Calculated properties

r2SCAN meta-GGA predicts that a dilute alloy of Se in Cu has a slope of the stacking-fault energy of -9.558 mJ/m² per at.%, a stacking-fault energy of the pure metal of 51.074 mJ/m² and a volume added per dissolved atom of 7.649 Å³.